## TiSnPt2Se8 (space group No. 10)
rVV10 results
cell volume V (Z = 1): 282.2 Å³

## W4ReMo3Sn4 (space group No. 38)
r2SCAN+rVV10 results
cell volume: 440.9 Å³
number of atoms in the cell: 24
volume per atom: 18.37 Å³

## strontium zirconium trioxide (space group No. 148)
mBEEF results
volume of the conventional unit cell (hexagonal axes, Z = 6): 454.1 Å³

## NaCl-type thorium nitride
PBEsol results
cell volume (8 atoms): 134.5 Å³

## ordered GaAs0.75P0.25 (space group No. 215)
PBE results
cell volume V: 183.8 Å³
number of atoms in the cell: 8

## Pr2ZnBi4 (space group P-4m2)
r2SCAN results
unit-cell volume: 211.8 Å³
number of atoms in the cell: 7

## 2H-tungsten(IV) selenide
PET-OMat-S+D3(BJ) (machine-learned potential) results
unit-cell volume: 119.9 Å³
number of formula units Z: 2

## Li (space group I4/mmm)
r2SCAN results
unit cell volume (2 atoms): 41.96 Å³

## CsRbSbF5 (space group No. 38)
PET-MAD-S 1.6+D3(BJ) (machine-learned potential) results
volume of the conventional unit cell: 628.7 Å³
number of formula units Z: 4

## Mn3Zn (space group No. 129)
r2SCAN results
cell volume: 115.9 Å³
number of formula units Z: 2

## YFClI (space group No. 160)
r2SCAN+D3(BJ) results
volume of the conventional unit cell (hexagonal axes): 295.6 Å³
number of atoms in the cell: 12
volume per atom: 24.63 Å³

## Ba2Sr2In3GaAl4 (space group No. 107)
PET-OMat-S (machine-learned potential) results
conventional cell volume: 716.5 Å³
number of formula units Z: 2

## SnSi7 (space group R3)
LDA results
cell volume (hexagonal axes, 24 atoms): 458.0 Å³

## MoTeSe (space group No. 58)
r2SCAN+rVV10 results
cell volume V (12 atoms): 278.6 Å³

## NbMo3S7Se (space group No. 156)
GFN1-xTB (tight binding) results
remark: doubtful: it relaxed to a cell whose proportions differ from the given one's by over 8%
unit cell volume: 210.7 Å³
number of formula units Z: 1
volume per atom: 17.56 Å³

## ordered Hf0.2Ti0.8N (space group No. 71)
PBEsol results
volume of the unit cell (20 atoms): 195.4 Å³